DFT results

| Crystal | Space group | Functional | Minimum direct energy gap less the fundamental gap with the dielectric-dependent hybrid DD-r²SCANH [eV] |
|---|---|---|---|
| SnS2 | R-3m | DD-r2SCANH with spin-orbit coupling | 0.27 |
| CdMg$_2$O$_3$ | P$\bar{3}$m1, #164 | DD-r2SCANH with spin-orbit coupling | 0.18 |